compound & symmetry & method & ratio of bulk to shear moduli (K/G) & compressional wave velocity [km/s] & transverse wave speed c$_{T}$ [km/s] & Debye velocity [km/s] & Debye characteristic temperature [K] & minimum lattice thermal conductivity [W/m·K] \\
\hline
MgGa$_{2}$TeSe$_{3}$ & P1 & r2SCAN+rVV10 & 1.89 & 3.72 & 2.07 & 2.30 & 229 & 0.49 \\